{"formula": "Mn₂Pt₂AlSi", "sg": "P2₁/m", "xc": "r2SCAN meta-GGA", "stabilisation energy of spiral magnetic order with respect to the lowest-energy collinear order [meV per magnetic atom]": 0.0, "turn angle per unit length of the magnetic spiral [° per nm]": 0, "angle away from parallel or antiparallel alignment for the spiral's nearest rotating spins [degrees]": 0.00}